DFT results

r2SCAN meta-GGA run on BaCu2Se2 (Pnma) finished: Fröhlich binding energy for holes = 21 meV, electron Fröhlich polaron binding energy = 13 meV